compound; symmetry; system; theory; result
Au5K; P6/mmm, no. 191; -; r2SCAN; Fermi velocity 10.69 10⁵ m/s
GeNNa; P6_3mc, no. 186; (11-20) surface, 9.3 Å film; HSE06; surface ionization energy 3.56 eV
CeLi2N2; P-3m1, no. 164; -; r2SCAN; "calculated Kane energy of the transition across the least direct gap 0.14 eV; calculated height of the onset of absorption above the band gap 0.32 eV"
B2 rhodium aluminide; Pm-3m, no. 221; at 1.5 GPa; PET-OMAD-S (machine-learned potential); bulk modulus 197 GPa
CaMgZn4N4; P-3m1; -; HSE06; "calculated least direct gap 1.64 eV; density 5.46 g/cm³; energy above competing phases 41 meV/atom"
S2Sb; R-3m, no. 166; -; isotropic Eliashberg theory in PBEsol; superconducting temperature by isotropic Eliashberg theory 13.2 K
Si5Sn; I-4m2, no. 119; -; PET-MAD-S 1.6 (machine-learned potential); "shear modulus (Hill average) 45.49 GPa; Young's modulus (Hill average) 114.0 GPa; elastic constant C11 142.0 GPa; elastic constant C12 33.44 GPa; elastic constant C13 54.56 GPa; elastic constant C33 123.4 GPa"
Lu2Te4Yb; C2/m, no. 12; -; r²SCAN+rVV10; energy of formation -1.64 eV per atom